## w-AlN, (10-10)-plane biaxial strain: -3.6%
HSE06+BSE results
refractive index at 589 nm with excitons: 2.206
experiment: unstrained AlN (wurtzite, P63mc): refractive index = 2.2 (300 K)

## Mg6HfO8 (Fm-3m, No. 225)
HSE06+BSE results
refractive index at 589 nm with excitons: 1.865

## Cs2RbIrH6 (Fm-3m, No. 225)
HSE06+BSE results
refractive index at 589 nm with excitons: 2.070

## CaInBr3 (R3m, No. 160), lattice parameters set to CaInCl3 values
G0W0+BSE results
refractive index at 589 nm with excitons: 2.113